Computed values

| Formula | Space group | Theory | Result |
|---|---|---|---|
| Co6TmGe6 | #191 | r2SCAN | ωp 2.26 eV; r.m.s. Fermi speed 3.42 ×10⁵ m/s; ρ0 × λ 35.1 ×10⁻¹⁶ Ω m²; ħω_p,min 1.73 eV; maximum Drude plasma frequency 3.06 eV; ρλ product along the best axis 20.1 ×10⁻¹⁶ Ω m² |
| AlZnPtSr | #160 | r2SCAN | ωp 5.16 eV; r.m.s. Fermi speed 8.08 ×10⁵ m/s; ρ0 × λ 16.0 ×10⁻¹⁶ Ω m²; ħω_p,min 2.62 eV; maximum Drude plasma frequency 6.04 eV; ρλ product along the best axis 12.1 ×10⁻¹⁶ Ω m² |
| NiCo3La2 | #166 | r2SCAN | ωp 2.47 eV; r.m.s. Fermi speed 2.73 ×10⁵ m/s; ρ0 × λ 23.4 ×10⁻¹⁶ Ω m²; ħω_p,min 2.37 eV; maximum Drude plasma frequency 2.67 eV; ρλ product along the best axis 19.7 ×10⁻¹⁶ Ω m² |
| Ir6ZrSc | #123 | r2SCAN | ωp 5.72 eV; r.m.s. Fermi speed 4.27 ×10⁵ m/s; ρ0 × λ 7.56 ×10⁻¹⁶ Ω m²; ħω_p,min 5.29 eV; maximum Drude plasma frequency 5.92 eV; ρλ product along the best axis 7.14 ×10⁻¹⁶ Ω m² |
| AuPd12Fe3 | #123 | r2SCAN | ωp 5.15 eV; r.m.s. Fermi speed 4.86 ×10⁵ m/s; ρ0 × λ 12.0 ×10⁻¹⁶ Ω m²; ħω_p,min 4.97 eV; maximum Drude plasma frequency 5.24 eV; ρλ product along the best axis 10.9 ×10⁻¹⁶ Ω m² |
| AuPt2Ni | #123 | r2SCAN | ωp 6.71 eV; r.m.s. Fermi speed 6.56 ×10⁵ m/s; ρ0 × λ 8.27 ×10⁻¹⁶ Ω m²; ħω_p,min 6.17 eV; maximum Drude plasma frequency 6.97 eV; ρλ product along the best axis 7.47 ×10⁻¹⁶ Ω m² |
| FeMnNbHf | #216 | r2SCAN | ωp 2.48 eV; r.m.s. Fermi speed 3.22 ×10⁵ m/s; ρ0 × λ 28.2 ×10⁻¹⁶ Ω m² |
| SnPtMgLi | #216 | r2SCAN | ωp 6.69 eV; r.m.s. Fermi speed 10.5 ×10⁵ m/s; ρ0 × λ 11.8 ×10⁻¹⁶ Ω m² |
| Y8C4Bi | C2/m | r2SCAN | ωp 1.98 eV; r.m.s. Fermi speed 3.01 ×10⁵ m/s; ρ0 × λ 45.2 ×10⁻¹⁶ Ω m²; ħω_p,min 1.40 eV; maximum Drude plasma frequency 2.77 eV; ρλ product along the best axis 26.5 ×10⁻¹⁶ Ω m² |
| Ga4In3ZnBa2 | #115 | r2SCAN | ωp 4.00 eV; r.m.s. Fermi speed 7.18 ×10⁵ m/s; ρ0 × λ 23.5 ×10⁻¹⁶ Ω m²; ħω_p,min 2.95 eV; maximum Drude plasma frequency 4.43 eV; ρλ product along the best axis 19.6 ×10⁻¹⁶ Ω m² |
| ZnY6Sb2 | #189 | r²SCAN+rVV10 | ωp 1.80 eV; r.m.s. Fermi speed 3.09 ×10⁵ m/s; ρ0 × λ 50.5 ×10⁻¹⁶ Ω m²; ħω_p,min 1.22 eV; maximum Drude plasma frequency 2.59 eV; ρλ product along the best axis 24.8 ×10⁻¹⁶ Ω m² |
| Rh3Co13 | #187 | r2SCAN | ωp 5.28 eV; r.m.s. Fermi speed 4.25 ×10⁵ m/s; ρ0 × λ 10.4 ×10⁻¹⁶ Ω m²; ħω_p,min 5.19 eV; maximum Drude plasma frequency 5.33 eV; ρλ product along the best axis 10.1 ×10⁻¹⁶ Ω m² |
| PuUK2Te4 | #10 | r²SCAN+rVV10 | ωp 0.58 eV; r.m.s. Fermi speed 1.27 ×10⁵ m/s; ρ0 × λ 233 ×10⁻¹⁶ Ω m²; ħω_p,min 0.05 eV; maximum Drude plasma frequency 0.98 eV; ρλ product along the best axis 94.7 ×10⁻¹⁶ Ω m² |
| Sn6Cu6Ca | #71 | r2SCAN | ωp 4.89 eV; r.m.s. Fermi speed 7.55 ×10⁵ m/s; ρ0 × λ 16.5 ×10⁻¹⁶ Ω m²; ħω_p,min 3.89 eV; maximum Drude plasma frequency 5.42 eV; ρλ product along the best axis 13.6 ×10⁻¹⁶ Ω m² |
| NiCoY2 | #11 | r2SCAN | ωp 2.10 eV; r.m.s. Fermi speed 2.57 ×10⁵ m/s; ρ0 × λ 30.7 ×10⁻¹⁶ Ω m²; ħω_p,min 1.95 eV; maximum Drude plasma frequency 2.23 eV; ρλ product along the best axis 27.6 ×10⁻¹⁶ Ω m² |
| VSiAs | #129 | r2SCAN | ωp 1.91 eV; r.m.s. Fermi speed 3.55 ×10⁵ m/s; ρ0 × λ 50.7 ×10⁻¹⁶ Ω m²; ħω_p,min 1.72 eV; maximum Drude plasma frequency 2.00 eV; ρλ product along the best axis 45.5 ×10⁻¹⁶ Ω m² |
| Pd3Rh2La | #65 | r2SCAN | ωp 4.80 eV; r.m.s. Fermi speed 4.40 ×10⁵ m/s; ρ0 × λ 10.0 ×10⁻¹⁶ Ω m²; ħω_p,min 3.95 eV; maximum Drude plasma frequency 5.20 eV; ρλ product along the best axis 8.03 ×10⁻¹⁶ Ω m² |
| Cu2PdMg2 | #166 | r2SCAN | ωp 6.45 eV; r.m.s. Fermi speed 9.58 ×10⁵ m/s; ρ0 × λ 11.7 ×10⁻¹⁶ Ω m²; ħω_p,min 5.38 eV; maximum Drude plasma frequency 6.92 eV; ρλ product along the best axis 10.5 ×10⁻¹⁶ Ω m² |
| PdNa3Br6 | #148 | r²SCAN+rVV10 | ωp 0.72 eV; r.m.s. Fermi speed 0.86 ×10⁵ m/s; ρ0 × λ 117 ×10⁻¹⁶ Ω m²; ħω_p,min 0.69 eV; maximum Drude plasma frequency 0.74 eV; ρλ product along the best axis 111 ×10⁻¹⁶ Ω m² |
| IrPt2Zn3 | Cmmm | r2SCAN | ωp 5.53 eV; r.m.s. Fermi speed 10.2 ×10⁵ m/s; ρ0 × λ 17.5 ×10⁻¹⁶ Ω m²; ħω_p,min 5.30 eV; maximum Drude plasma frequency 5.67 eV; ρλ product along the best axis 16.6 ×10⁻¹⁶ Ω m² |
| GaIrMg | #107 | r2SCAN | ωp 3.15 eV; r.m.s. Fermi speed 4.12 ×10⁵ m/s; ρ0 × λ 25.7 ×10⁻¹⁶ Ω m²; ħω_p,min 2.83 eV; maximum Drude plasma frequency 3.69 eV; ρλ product along the best axis 24.2 ×10⁻¹⁶ Ω m² |
| SnGa5Ca5 | #187 | r2SCAN | ωp 2.66 eV; r.m.s. Fermi speed 4.29 ×10⁵ m/s; ρ0 × λ 31.6 ×10⁻¹⁶ Ω m²; ħω_p,min 2.44 eV; maximum Drude plasma frequency 2.76 eV; ρλ product along the best axis 28.8 ×10⁻¹⁶ Ω m² |
| Mg5Ag4 | P63/mcm | r2SCAN | ωp 5.32 eV; r.m.s. Fermi speed 9.19 ×10⁵ m/s; ρ0 × λ 17.0 ×10⁻¹⁶ Ω m²; ħω_p,min 5.28 eV; maximum Drude plasma frequency 5.40 eV; ρλ product along the best axis 15.9 ×10⁻¹⁶ Ω m² |
| PtPdMo | #62 | r2SCAN | ωp 5.22 eV; r.m.s. Fermi speed 4.85 ×10⁵ m/s; ρ0 × λ 9.51 ×10⁻¹⁶ Ω m²; ħω_p,min 3.66 eV; maximum Drude plasma frequency 6.58 eV; ρλ product along the best axis 6.49 ×10⁻¹⁶ Ω m² |
| Pd6BP | P-31c | r2SCAN | ωp 3.09 eV; r.m.s. Fermi speed 3.58 ×10⁵ m/s; ρ0 × λ 21.5 ×10⁻¹⁶ Ω m²; ħω_p,min 3.06 eV; maximum Drude plasma frequency 3.15 eV; ρλ product along the best axis 20.0 ×10⁻¹⁶ Ω m² |
| RhNi2MnN | #123 | r2SCAN | ωp 3.37 eV; r.m.s. Fermi speed 2.72 ×10⁵ m/s; ρ0 × λ 12.8 ×10⁻¹⁶ Ω m²; ħω_p,min 2.85 eV; maximum Drude plasma frequency 3.61 eV; ρλ product along the best axis 11.2 ×10⁻¹⁶ Ω m² |
| Bi2CuPdBa2 | #187 | r²SCAN+rVV10 | ωp 2.98 eV; r.m.s. Fermi speed 6.39 ×10⁵ m/s; ρ0 × λ 36.8 ×10⁻¹⁶ Ω m²; ħω_p,min 0.24 eV; maximum Drude plasma frequency 3.65 eV; ρλ product along the best axis 24.6 ×10⁻¹⁶ Ω m² |
| thulium barium copper oxide | #47 | r2SCAN | ωp 2.21 eV; r.m.s. Fermi speed 3.57 ×10⁵ m/s; ρ0 × λ 38.3 ×10⁻¹⁶ Ω m²; ħω_p,min 0.65 eV; maximum Drude plasma frequency 3.29 eV; ρλ product along the best axis 18.5 ×10⁻¹⁶ Ω m² |
| dititanium trisulfide | #9 | r2SCAN | ωp 2.24 eV; r.m.s. Fermi speed 2.65 ×10⁵ m/s; ρ0 × λ 28.0 ×10⁻¹⁶ Ω m²; ħω_p,min 0.79 eV; maximum Drude plasma frequency 2.74 eV; ρλ product along the best axis 19.3 ×10⁻¹⁶ Ω m² |
| IrRhVMg | #99 | r2SCAN | ωp 5.31 eV; r.m.s. Fermi speed 5.13 ×10⁵ m/s; ρ0 × λ 9.46 ×10⁻¹⁶ Ω m²; ħω_p,min 4.54 eV; maximum Drude plasma frequency 6.58 eV; ρλ product along the best axis 6.31 ×10⁻¹⁶ Ω m² |
| WNb2Ta | #123 | r2SCAN | ωp 8.25 eV; r.m.s. Fermi speed 6.49 ×10⁵ m/s; ρ0 × λ 5.03 ×10⁻¹⁶ Ω m²; ħω_p,min 8.14 eV; maximum Drude plasma frequency 8.48 eV; ρλ product along the best axis 4.83 ×10⁻¹⁶ Ω m² |
| SrCaIr2Si2 | P4mm | r2SCAN | ωp 3.69 eV; r.m.s. Fermi speed 4.90 ×10⁵ m/s; ρ0 × λ 18.2 ×10⁻¹⁶ Ω m²; ħω_p,min 3.34 eV; maximum Drude plasma frequency 4.31 eV; ρλ product along the best axis 13.7 ×10⁻¹⁶ Ω m² |